Calculated properties

Compound  Space group  Functional  Result
Rh<sub>5</sub>Pd  P4/mmm  r2SCAN  unit cell volume (6 atoms) 83.52 Å³
In<sub>2</sub>Ga<sub>3</sub>AsSb<sub>4</sub>  Imm2  PET-OMAD-S (machine-learned potential)  unit cell volume 592.6 Å³; number of formula units Z 2; volume per atom 29.63 Å³
K<sub>2</sub>Na<sub>2</sub>HgSb<sub>2</sub>  R-3m  r2SCAN+rVV10  volume of the conventional unit cell (hexagonal axes) 818.8 Å³; number of formula units Z 3
Co<sub>2</sub>PdPtCu<sub>4</sub>  P4mm  PBE  unit cell volume (Z = 1) 102.1 Å³
ordered Sn<sub>0.25</sub>Ge<sub>1.75</sub>Pb  P3m1  HSE06  unit-cell volume 355.7 Å³; number of atoms in the cell 12; volume per atom 29.64 Å³
VCr<sub>2</sub>  I4/mmm  PET-OMAD-S (machine-learned potential)  volume of the unit cell 69.75 Å³; number of atoms in the cell 6; volume per atom 11.63 Å³
InAl2PAs2  I-4m2  PBEsol  unit cell volume 283.6 Å³; number of formula units Z 2
rock-salt rubidium chloride  Fm-3m  r2SCAN+rVV10  volume of the conventional unit cell 280.6 Å³; number of formula units Z 4
ZnCd3SeTe3  R3m  r2SCAN  unit cell volume (hexagonal axes, 24 atoms) 768.5 Å³
β′-TaRu  -  TPSS  cell volume 31.54 Å³; number of atoms in the cell 2
wurtzite GaAs  P63mc  PBE  conventional cell volume 95.91 Å³; number of formula units Z 2; volume per atom 23.98 Å³
cubic Laves phase ZrMn<sub>2</sub>  -  PBE  unit cell volume 345.6 Å³; number of atoms in the cell 24; volume per atom 14.40 Å³